First-principles data

When Sr6Ir(CN2)2N3 (P2_12_12) is calculated with r2SCAN, the electrons per atom (filled shells, Ir 5d) is 7.7, the band centre from the valence band top (filled shells, Ir 5d) is -2.43 eV, the electrons per atom (filled shells, C 2p) is 2.0, the band centre from the valence band top (filled shells, C 2p) is -7.28 eV, the electrons per atom (filled shells, N 2p) is 4.3 and the band centre from the valence band top (filled shells, N 2p) is -3.82 eV.